Computed values

P-3m1 Pr2O3(0001) on Cmcm BaCu4S3(010) by r2SCAN+rVV10 => W$_{sep}$ 0.52 J m-2, shortest distance across the interface 2.80 Å, interface dipole Δ 0.41 eV
LiP$_{2}$Pd$_{2}$Y in P$\bar{3}$m1 by DFT-r2SCAN => principal EFG component V$_{zz}$ at the Li site 0.06 ×10²¹ V/m², η$_{Q}$(Li) 0.00, Li quadrupolar coupling magnitude 0.063 MHz, highest-frequency Li NQR line 0.031 MHz, principal EFG component V$_{zz}$ at the Y site 0.20 ×10²¹ V/m², η$_{Q}$(Y) 0.00